| compound | theory | remark | result |
|---|---|---|---|
| monoclinic TiS3(001)/HfO2(001) (Pbca) | r²SCAN+rVV10 with HSE06 band edges | - | barrier height for holes going from TiS3 to HfO2 3.00 eV; barrier height for electrons going from HfO2 to TiS3 -1.92 eV |
| R-3m KLuS2(0001) on P63/mmc WSe2(0001) | r²SCAN+rVV10 with HSE06 band edges | - | barrier height for holes going from KLuS2 to WSe2 0.802 eV; barrier height for electrons going from WSe2 to KLuS2 2.67 eV |
| orthorhombic Zn2SnO4(011) [spinel (111)]/hexagonal MoTe2(0001), lattice match 2 | r²SCAN+rVV10 with HSE06 band edges | - | barrier height for holes going from Zn2SnO4 to MoTe2 -2.59 eV; barrier height for electrons going from MoTe2 to Zn2SnO4 -0.987 eV |
| cubic CrN(100)/tetragonal ScPO4(110) | r²SCAN+rVV10 with HSE06 band edges | - | barrier height for holes going from CrN to ScPO4 3.87 eV; barrier height for electrons going from ScPO4 to CrN -1.22 eV |
| rhombohedral CdCl2(0001)/rhombohedral MgAl2Se4(0001) | r²SCAN+rVV10 with HSE06 band edges | - | barrier height for holes going from CdCl2 to MgAl2Se4 -3.44 eV; barrier height for electrons going from MgAl2Se4 to CdCl2 -0.537 eV |
| scheelite-type CaZnF4(101)/cubic antiperovskite Ca3PN(110) | r²SCAN+rVV10 with HSE06 band edges | - | barrier height for holes going from CaZnF4 to Ca3PN -7.07 eV; barrier height for electrons going from Ca3PN to CaZnF4 -0.863 eV |
| rhombohedral InF3(10-14)/cubic Y2O3(110) | r²SCAN+rVV10 with HSE06 band edges | - | barrier height for holes going from InF3 to Y2O3 -2.67 eV; barrier height for electrons going from Y2O3 to InF3 -1.91 eV |
| I41/amd SrCu2O2(100) on P63mc ZnO(10-10) | r²SCAN+rVV10 with HSE06 band edges | - | barrier height for holes going from SrCu2O2 to ZnO 1.58 eV; barrier height for electrons going from ZnO to SrCu2O2 2.15 eV |
| tetragonal AgGaS2(110)/cubic Si(110) | r²SCAN+rVV10 with dielectric-dependent hybrid r²SCAN band edges | this method missed its lab check | barrier height for holes going from AgGaS2 to Si -1.37 eV; barrier height for electrons going from Si to AgGaS2 0.17 eV |
| tetragonal SrMoO4(101)/orthorhombic TcP3(100) | r²SCAN+rVV10 with HSE06 band edges | - | barrier height for holes going from SrMoO4 to TcP3 -1.42 eV; barrier height for electrons going from TcP3 to SrMoO4 2.81 eV |
| rhombohedral Ga2O3(01-12)/orthorhombic FeP2(010) | r²SCAN+rVV10 with HSE06 band edges | - | barrier height for holes going from Ga2O3 to FeP2 -2.04 eV; barrier height for electrons going from FeP2 to Ga2O3 0.98 eV |
| cubic CuBr(100)/chalcopyrite MgGeP2(001) | HSE06 hybrid DFT | this method missed its lab check | barrier height for holes going from CuBr to MgGeP2 1.00 eV; barrier height for electrons going from MgGeP2 to CuBr 1.10 eV |